First-principles data

| formula | space group | system | theory | remark | result |
|---|---|---|---|---|---|
| Ca2VO4 | Pbam, orthorhombic | - | r²SCAN+U | - | effective density of valence states at 300 K 4.6e+20 per cm³; distance to the next valence band of its spin 0.00 eV; distance to the valence top of the other spin 1.15 eV |
| Mo2SeS3 | P3m1, trigonal | - | r²SCAN+rVV10 | - | highest phonon frequency 467 cm-1; mean phonon frequency 272 cm-1; Debye temperature of the mean phonon frequency 522 K; widest phonon gap 7 cm-1; zero point energy 50.6 meV/atom; isochoric specific heat at 298 K 0.349 J/(g K) |
| Mg3Pd7P4 | C2/m, monoclinic | - | r2SCAN meta-GGA | - | width of hyperbolic range 0.00 eV; mean interband ε2 from 800 to 2500 nm 36 |
| GdAu2In | Fm-3m | (110) surface, 4.9 Å film | DFT (PBEsol) | - | mean distance to the nearest neighbour 2.890 Å; distance between the film's outermost nuclei 2.714 Å; shortest distance between two atoms 2.865 Å |
| Cu7Ag3 | P4/mmm, tetragonal | - | r²SCAN+rVV10 | - | shear modulus 30 GPa; Young's modulus 85 GPa |
| 1L PdS2/PtTe interface | - | - | r²SCAN+rVV10 | - | unrelaxed work of separation 0.326 J/m²; spacing 3.16 Å; work function of the contact 4.78 eV; change of vacuum level on adding the sheet 0.0813 eV |
| Zr4AlGeC2 | P-6m2, hexagonal | - | r2SCAN meta-GGA | - | field gradient Vzz (Al) -5.24 ×10²¹ V/m²; field gradient's asymmetry (Al) 0.00; quadrupole coupling size (Al) 18.6 MHz; highest NQR line (Al) 5.57 MHz; field gradient Vzz (Ge) -22.5 ×10²¹ V/m²; field gradient's asymmetry (Ge) 0.00 |
| V2AlC | R-3m, rhombohedral | - | r2SCAN meta-GGA | - | unscreened plasma energy of free electrons 2.82 eV; least unscreened plasma energy over polarisations 2.15 eV; lowest plasmon 18.15 eV; sunlight absorbed by an opaque piece 45 %; daylight through a 10 nm film 23 %; width of hyperbolic range 0.00 eV |
| MgAu3In | Cm, monoclinic | - | r2SCAN meta-GGA | - | bulk modulus 97 GPa |
| SrPbP | P4/nmm, tetragonal | at 3 GPa | r2SCAN meta-GGA | - | lowest optical phonon at the zone centre (negative if imaginary) 40.59 cm⁻¹ |
| fcc Pt (111)/monoclinic Y2SiO5 (11-1) interface | - | - | r²SCAN+rVV10 | this method failed a lab check: work of separation | work of separation 1.24 J/m² |
| Mg5Rh2Ir | I4/mmm, tetragonal | - | r2SCAN meta-GGA | - | mean Bader basin volume (Mg) 5.8 Å³; mean Bader basin volume (Rh) 30.6 Å³; mean Bader basin volume (Ir) 35.1 Å³ |
| (NH4)2C4N12 | C2/m, monoclinic | - | r²SCAN+rVV10 | - | volume 9.6 Å³ per atom |
| ZnSnN2 | P3m1, trigonal | - | r2SCAN meta-GGA | - | energy of formation 0.05 eV per atom |
| SiAs2 | Pnma, orthorhombic | - | r²SCAN+D4 with independent particles and HSE06's gap, where absorption reaches 1 per μm | - | photon energy at which absorption reaches 1 per μm 1.95 eV |
| CaSn3Se4 | Cmmm | - | r²SCAN+rVV10 | - | energy of formation -0.88 eV per atom |
| AlPSSe3 | P1, triclinic | - | PBEsol+D3 | - | lowest optical phonon at the zone centre (negative if imaginary) 65.31 cm⁻¹ |
| rhombohedral Y2C (0001)/hexagonal WS2 (0001) interface | - | - | r²SCAN+rVV10 | this method failed a lab check: work of separation | work of separation 1.52 J/m² |
| CaIn2SnBr6 | R3, rhombohedral | - | r²SCAN+rVV10 | - | electrons per atom (filled shells, In 5s) 2.0; band centre from the valence band top (filled shells, In 5s) -2.25 eV; electrons per atom (filled shells, In 5p) 0.8; electrons per atom (filled shells, Sn 5s) 2.0; band centre from the valence band top (filled shells, Sn 5s) -4.95 eV; electrons per atom (filled shells, Sn 5p) 1.4 |
| TaCoGe | F-43m, cubic | - | HSE06 hybrid DFT | - | calculated least direct gap 2.29 eV; calculated band gap with spin-orbit coupling 1.71 eV; calculated least direct gap with spin-orbit coupling 2.06 eV |
| KSrRhF6 | P312, trigonal | under biaxial strain of +1% in the (11-20) plane | r2SCAN meta-GGA | - | volume 16.7 Å³ per atom |
| K2S2O5 | P21/m, monoclinic | - | r2SCAN meta-GGA | - | nearest neighbours (S–O) 1.47 Å; nearest neighbours (K–O) 2.69 Å |
| AgCu2InF8 | I-4, tetragonal | - | r²SCAN+U | - | energy above hull 86 meV/atom; density 5.52 g/cm³ |
| Ac2NSeBr | C2/m, monoclinic | - | r²SCAN+rVV10 | - | calculated least direct gap with spin-orbit coupling 1.91 eV |
| Ir11Zn6B5 | Pmm2 | (001) surface | r2SCAN meta-GGA | - | surface energy 2.07 J/m² |
| Ag2NiMnO4 | P2/m, monoclinic | temperature: 300, mass of: Ag, mass: 27.0 | Boltzmann equation in r²SCAN+U, with Ag's mass set to 27 | without scattering by spins | lattice thermal conductivity along b at 300 K by the Boltzmann equation in r2SCAN+U, with one element's mass changed 31.73 W/(m K); lattice thermal conductivity along c at 300 K by the Boltzmann equation in r2SCAN+U, with one element's mass changed 35.22 W/(m K) |
| Sc7Al3 | Immm | - | r2SCAN meta-GGA | - | electrons outside the atoms per formula unit 0.45 |
| Mg2VO3 | P-3m1, trigonal | - | r²SCANh | - | calculated band gap 3.08 eV |
| Y2C electride | R-3m, rhombohedral | [11-20], [1-100] shear strain component = +1.5% | DFT (PBEsol) | - | density of states within about 0.2 eV of the Fermi level 0.928 states/eV per atom; mean Fermi velocity 2.294 10⁵ m/s; energy relative to the unstrained cell 0.684 meV/atom; shear stress 0.685 GPa |
| NiFeS4 | P21/c, monoclinic | - | PBEsol+DMFT at 600 K with a fixed double counting, paramagnetic | - | paramagnet's gap by DMFT 0.0 eV; mass enhancement by DMFT 2.05; electronic heat capacity coefficient γ by DMFT, per formula unit 18.6 mJ/(mol K²); largest instantaneous local moment along one axis by DMFT 1.50 μB; paramagnet's largest lasting local moment along one axis by DMFT 0.61 μB |
| PtSi2P4 | P2/m, monoclinic | - | r²SCAN+rVV10 | - | density 4.67 g/cm³; energy above competing phases 47 meV/atom; cohesive energy 4.67 eV/atom |
| BaCa3Zn4 | P4/mmm, tetragonal | - | r2SCAN meta-GGA | - | width of hyperbolic range 0.00 eV; mean interband ε2 from 800 to 2500 nm 29 |